Calculated properties

At the r²SCAN level, tetragonal BaAc2O4 (I-42d) shows a unit cell volume of 492.8 Å³ and a number of formula units Z of 4.
According to PET-OMat-S (machine-learned potential), orthorhombic RuAlCo (Pmm2) (remark: not the ground state) has a unit cell volume (6 atoms) of 74.76 Å³ and a volume per atom of 12.46 Å³.
According to MACE-MPA-0 (machine-learned potential), monoclinic Li4Hg2SiGeO8 (Pm) has a unit cell volume of 195.4 Å³ and a number of formula units Z of 1.
According to LDA, C40 VSi2 (P6422) has a unit cell volume (Z = 3) of 109.6 Å³ and a volume per atom of 12.18 Å³.
At the HSE03 level, Ga3In2As4Sb (Cm) shows a unit cell volume (20 atoms) of 526.4 Å³ and a volume per atom of 26.32 Å³.
At the PET-OMAD-S (machine-learned potential) level, rhombohedral Ba4Zn2In (R-3m) shows a unit cell volume (hexagonal axes, 21 atoms) of 802.8 Å³ and a volume per atom of 38.23 Å³.
At the r²SCAN level, tetragonal Sc5Rh4Cu (P4/mmm) shows a unit cell volume (10 atoms) of 166.4 Å³ and a volume per atom of 16.64 Å³.
According to r²SCAN, tetragonal NaPd2Si2 (I4/mmm) has a unit cell volume of 168.6 Å³ and a number of atoms in the cell of 10.
At the GGA-PBEsol level, orthorhombic RbNbS3 (Cmc2_1) shows a unit cell volume of 501.5 Å³ and a number of atoms in the cell of 20.
At the PET-OMat-S (machine-learned potential) level, monoclinic Rb2TiBr4I2 (C2/m) shows a unit cell volume (Z = 2) of 698.9 Å³.
According to WC, monoclinic BaSrLaTaO6 (Cm) has a unit cell volume of 309.7 Å³ and a number of atoms in the cell of 20.
According to r²SCAN, AgCuCdGeSe4 (I-4) has a unit cell volume (Z = 2) of 394.4 Å³ and a volume per atom of 24.65 Å³.
According to GGA-PBEsol, tetragonal Cd2GeSiP4 (I-4) has a unit cell volume of 344.9 Å³, a number of formula units Z of 2 and a volume per atom of 21.56 Å³.
According to r²SCAN, tetragonal K2HgSnS4 (I-42m) has a unit cell volume (16 atoms) of 415.4 Å³.
According to HSE, cubic Ta2CrFe (Fm-3m) has a unit cell volume of 227.9 Å³ and a number of atoms in the cell of 16.
According to r²SCAN, Fe6Ga2Al (C2/m) has a unit cell volume of 450.0 Å³, a number of atoms in the cell of 36 and a volume per atom of 12.50 Å³.
At the HSE level, Ba7Cu8PtSi16O48 (P1) shows a unit cell volume (Z = 1) of 1115 Å³.
According to GGA-PBEsol, tetragonal CdZnSn2As4 (I-4) has a unit cell volume of 423.1 Å³ and a number of formula units Z of 2.
According to GGA-PBE, trigonal Ga2AsSb (P3m1) has a unit cell volume of 107.5 Å³, a number of formula units Z of 1 and a volume per atom of 26.87 Å³.
At the r²SCAN+rVV10 level, Nb4O9I2 (C2/m) shows a unit cell volume of 505.2 Å³ and a number of atoms in the cell of 30.
According to r²SCAN, hexagonal BaAl2 (P6/mmm) has a unit cell volume of 95.04 Å³ and a number of formula units Z of 1.
At the r²SCAN level, rhombohedral Ca4ZnS5 (R-3m) shows a unit cell volume (hexagonal axes, Z = 3) of 650.1 Å³ and a volume per atom of 21.67 Å³.
At the r²SCAN level, tetragonal Na5TlS4 (I-42d) shows a unit cell volume (40 atoms) of 1073 Å³.
At the PET-OMAD-S (machine-learned potential) level, cubic PbHfS3 (Pm-3m) shows a unit cell volume of 117.5 Å³ and a number of atoms in the cell of 5.
At the rev-vdW-DF2 level, monoclinic PtPdSeS3 (Cm) shows a unit cell volume of 245.4 Å³ and a number of atoms in the cell of 12.
According to rev-vdW-DF2, dolomite CaMgC2O6 (R-3) has a unit cell volume (hexagonal axes, 30 atoms) of 327.5 Å³ and a volume per atom of 10.92 Å³.
At the GGA-PBEsol level, cubic TaMoZn4 (F-43m) shows a unit cell volume of 332.7 Å³ and a number of atoms in the cell of 24.
At the AM05 level, trigonal Ca3P2As4I4 (P3m1) shows a unit cell volume of 433.8 Å³ and a number of formula units Z of 1.
At the r²SCAN level, orthorhombic Yb3Pd4Ge4 (Immm) shows a unit cell volume (Z = 2) of 407.7 Å³ and a volume per atom of 18.53 Å³.
At the r²SCAN level, PtAlNbO6 (P-1) shows a unit cell volume of 739.4 Å³, a number of atoms in the cell of 72 and a volume per atom of 10.27 Å³.
At the LDA level, tetragonal Zr3C2N (I4/mmm) shows a unit cell volume (Z = 2) of 146.6 Å³ and a volume per atom of 12.22 Å³.
According to LDA, B20 CoSi has a unit cell volume (Z = 4) of 82.18 Å³ and a volume per atom of 10.27 Å³.